DFT results

Formula, Symmetry, Method, Remark, Configurational energy (P-3m1 ordering taken as zero) [meV/atom]
MnFe, P6mm, r2SCAN, "doubtful: the cells may be in different spin or electronic states, so their differences needn't come from the stated change", -416.3